First-principles data

r2SCAN predicts that AuRhS2 (space group R-3m, No. 166) (for T = 300 K) has an a-axis lattice thermal conductivity of a single 100 nm grain of 14 W/(m K), a single-grain lattice thermal conductivity κl (b axis, 100 nm grain) of 14 W/(m K) and a lattice thermal conductivity κL of an individual 100 nm crystallite along the c axis of 12 W/(m K).

r2SCAN predicts that Ba2CdPoO6 (space group Fm-3m) has a formation energy of -1.94 eV per atom.

r2SCAN predicts that HfPd/HfSiO4 (remark: a learned potential made the glass) has a workfunction of the detached gate metal of 3.637 eV and a work of separation W_sep without relaxation of 2.139 J m-2.

PET-OMat-S (machine-learned potential) predicts that CaGa3 (space group Pm-3m, No. 221) has a polycrystalline longitudinal elastic wave velocity vl of 3.775 km/s, a shear sound speed (polycrystalline) of 2.219 km/s and a θD^el of 266.9 K.

r2SCAN gives Mo5Pt3 (space group Cmmm, No. 65) a bulk elastic modulus of 288 GPa.

GW (G₀W₀@LDA) gives cubic CsPbCl3 (space group Pm-3m) (+1% biaxial strain in the (001) plane) a theoretical min. direct gap of 3.451 eV.

r2SCAN predicts that Ca2Zn3Al (space group Fmmm, No. 69) has a resistivity–mean free path product along the worst axis of 15.5 ×10⁻¹⁶ Ω m².

r2SCAN gives TlRaIO6 (space group P312, No. 149) (for T = 300 K) a cubic anharmonic force as a percentage of the harmonic force at classical thermal displacements of 14, a four-phonon percentage of the total scattering rate of heat-carrying phonons of 14 and a percentage of κ_lat carried by phonon coherences of 8.

r2SCAN predicts that Mg2(SO3)(SO4) (space group P-1, No. 2) has an energy above hull (E_hull) of 104 meV per atom, an energy of cohesion of 4.66 eV per atom and a crystallographic density Dx of 2.64 g/cm^3.

r²SCAN shifted to the HSE06 gap gives YAgO3 (space group Pbcm, No. 57) a refractive index at 589 nm for light polarized along a of 2.34, a refractive index nb at 589 nm of 2.58 and a refractive index for 589 nm light polarised parallel to the c-axis of 2.87.

r2SCAN predicts that Sr2Au4ZnAl3 (space group P-4m2, No. 115) has an absorption cross section per particle volume (C_abs/V) for a small sphere immersed in water, 400 to 700 nm of 23 μm²/μm³ and an absorption cross section per particle volume (C_abs/V) for a small sphere immersed in water, 700 to 1350 nm of 4.1 μm²/μm³.

r²SCAN+U predicts that CrGeWO6 (space group P4_2nm, No. 102) (for T = 300 K) has a lattice thermal conductivity of 25 W/(m K), an isotopically pure lattice thermal conductivity of 26 W/(m K), a κ_lat (grain size 100 nm) of 11 W/(m K), a phonon thermal diffusivity Dph of 8.8 mm²/s, a heat capacity at constant volume (Cv) of 2.87 MJ/(m³ K) and an anharmonic linewidth/frequency (heat-capacity-weighted, %) of 0.84.

r²SCAN+U predicts that ErCrTeO6 (space group P-31c, No. 163) has a 5d-projected electron count per Er site in the occupied bands of 1.1, an occupied Er 5d band center relative to the valence band maximum of -3.90 eV, a 3d-projected electron count per Cr site in the occupied bands of 4.1, an occupied Cr 3d band center relative to the valence band maximum of -1.97 eV, a 5s-projected electron count per Te site in the occupied bands of 0.7 and an occupied Te 5s band center relative to the valence band maximum of -9.99 eV.

r²SCAN+rVV10 gives BaSc2Sb2 (space group I4/mmm, No. 139) a rigidity modulus of 20.7 GPa, a tensile modulus of 53.1 GPa, a Poisson's ratio of 0.28, a crystallographic density Dx of 5.05 g/cm^3, a B of 40.2 GPa and a Ranganathan–Ostoja-Starzewski anisotropy index of 0.09.

r²SCAN with spin–orbit coupling gives Heusler LiAg2In (remark: The undoped crystal's own electrons and holes change the coefficient by 10 μV/K or more up to 10²¹ per cm³ at 300 K, up to 10²¹ at 600 K and up to 10²¹ at 900 K, and the second set's often at heavier doping and lower temperature too. Those values hang on the overlap, and on giving electrons and holes the same relaxation time. r2SCAN can close a real gap) a relaxation-time-normalized electrical conductivity of the undoped crystal at 300 K of 1400 ×10¹⁸ per Ω m s, a relaxation-time-normalized electrical conductivity of the undoped crystal at 600 K of 1400 ×10¹⁸ per Ω m s and a relaxation-time-normalized electrical conductivity of the undoped crystal at 900 K of 1400 ×10¹⁸ per Ω m s.

r2SCAN gives glassy 55HfO2-45TiO2 (mol%) (remark: a learned potential made the glass) a static dielectric constant ε0 of 23.250.

r2SCAN gives Mg2CuZn2 (space group Pmmn, No. 59) an optical dielectric constant (real part, 633 nm) of -18 and an imaginary permittivity ε″ at 633 nm of 30.

r²SCAN shifted to the HSE06 gap gives KBa3RuO6 (space group R-3c, No. 167) a refractive index n (λ → ∞) of 2.11, an electronic part of the relative permittivity (εel) of 4.45, an index of refraction at 589 nm of 2.22, a static electronic birefringence of 0.038, a Δn at 589 nm of 0.053 and an Abbe number of 10.

r2SCAN gives Ca2LaAl6 (space group P6/mmm, No. 191) an average QTAIM charge of Ca of 1.32 e, an average QTAIM charge of La of 1.17 e and an average QTAIM charge of Al of -0.64 e.

HSE06 predicts that a random alloy of Ti0.925Ce0.075O2 (space group Pbca) has a theoretical band gap in the presence of spin-orbit coupling of 3.80 eV.

r2SCAN predicts that Ca2Ni3CuAs4 (space group P-4m2, No. 115) has a minimum nickel–arsenic bond distance d_min of 2.34 Å, a minimum copper–arsenic bond distance d_min of 2.45 Å and a minimum calcium–arsenic bond distance d_min of 3.12 Å.

r²SCAN with HSE06's shift gives glassy Sb32As28S40 (remark: a learned potential made the glass) an index of refraction at 1550 nm of 3.320.

r²SCAN+rVV10 predicts that Sr (111) on a MnP-structured PtSi (011) substrate has an interlayer distance at the interface of 1.99 Å.

r2SCAN gives CoRu6Si (space group P4/mmm) a maximum local magnetic moment of 1.76 Bohr magnetons, a magnetization of 0.00 T, a magnitude of the spin polarization at the Fermi level of 0.00 % and an E(lowest non-FM order) − E(FM) of -40 meV per magnetic atom.

r²SCAN+rVV10 gives Ca2PtAl (space group R3m, No. 160) a DOS at the Fermi level of 0.66 per eV per atom.

r2SCAN predicts that Ti4NbFe5 (space group P4/mmm, No. 123) has a rigidity modulus of 92.8 GPa, a tensile modulus of 239 GPa, a Poisson's ratio of 0.29, a crystallographic density Dx of 7.14 g/cm^3, a B of 186 GPa and a Ranganathan–Ostoja-Starzewski anisotropy index of 0.31.

MACE-MPA-0 (machine-learned potential) gives Ag5BiO5 (space group C2/m) a mean atomic volume of 15.2 Å³/atom.

HSE06 predicts that PdPtSi2 (space group P4mm, No. 99) (-1% [100] uniaxial strain) has a theoretical band gap of 0.00 eV.

r²SCAN+rVV10 gives HgGeS (space group Pmmn) an abs(CQ) for S of 2.38 MHz and a frequency of the uppermost S NQR line of 1.31 MHz.

r²SCAN with HSE06 band edges gives a V_Hf center in orthorhombic-I HfO2 (at the chemical potential limit most favorable to the defect) a defect formation energy at mid-gap of 2.36 eV.

HSE06 with spin–orbit coupling predicts that SrPtGe3 (space group I4mm, No. 107) has a Seebeck coefficient S of the undoped material at 300 K of -2 μV K⁻¹, a Seebeck coefficient S of the undoped material at 600 K of -6 μV K⁻¹ and a Seebeck coefficient S of the undoped material at 900 K of -9 μV K⁻¹.

r²SCAN+rVV10 predicts that RePCl9 (space group P-1, No. 2) has a stiffness coefficient c45 of 1.0 GPa, a stiffness coefficient c46 of 1.4 GPa and a stiffness coefficient c56 of 0.1 GPa.